Formula; Symmetry; Method; Result
Sn2Pb4Te5Se; C2/m; DFT (PBEsol); "volume of the conventional unit cell 762.8 Å³; number of formula units Z 2; volume per atom 31.78 Å³"
NbO2Cl; P21/m; HSE06+D3; "volume of the conventional unit cell 143.0 Å³; number of atoms in the cell 8"
copper iron diselenide; P3m1; DFT (PBE); "volume of the conventional unit cell 86.20 Å³; number of atoms in the cell 4; volume per atom 21.55 Å³"
Ag7Pt3; Amm2; r2SCAN meta-GGA; "volume of the conventional unit cell 331.0 Å³; number of formula units Z 2"
Sb2O3; Pccn; r2SCAN meta-GGA; volume of the conventional unit cell (20 atoms) 342.4 Å³
Mg13Cu2O16; C2/m; r²SCANh; "volume of the conventional unit cell 580.9 Å³; number of atoms in the cell 62; volume per atom 9.370 Å³"
SnAu2Ag; R3m; SevenNet-l3i5 (machine-learned potential); volume of the conventional unit cell (hexagonal axes, 24 atoms) 477.1 Å³
Ge3Pb5O8; Imm2; vdW-DF-C09; "volume of the conventional unit cell 570.6 Å³; number of atoms in the cell 32; volume per atom 17.83 Å³"
GaIn3N2As2; Cm; DFT (PBEsol); "volume of the conventional unit cell 314.6 Å³; number of atoms in the cell 16"
ZnNaMn6N2; P4/mmm; SevenNet-0 (machine-learned potential); "volume of the conventional unit cell (Z = 1) 124.3 Å³; volume per atom 12.43 Å³"
C11b PdZr2; -; DFT (PBEsol); "volume of the conventional unit cell 116.5 Å³; number of formula units Z 2"
CeCuZn; Imm2; DFT (PBE); volume of the conventional unit cell (Z = 4) 235.9 Å³
HgMg2Se3; Cc; r²SCAN+rVV10; "volume of the conventional unit cell 646.6 Å³; number of formula units Z 4"
PdLuLiGe; F-43m; HSEsol; "volume of the conventional unit cell 257.5 Å³; number of atoms in the cell 16"
RuCuAg2Co2; C2/m; PET-OMat-S (machine-learned potential); volume of the conventional unit cell (24 atoms) 339.8 Å³
Hg15MgCu32O64; I-4; DFT (PBEsol); "volume of the conventional unit cell 2444 Å³; number of atoms in the cell 224"